First-principles data

hybrid DFT (HSE06) run on monoclinic CuHg2GaSe3S (Cm, #8), ordered Cm structure with 50% unlike-atom pairs (remark: doubtful: it includes the strain energy of another functional's geometry) finished: energy difference ΔE with respect to the Cm arrangement having 67% dissimilar-atom pairs = -3.800 meV per atom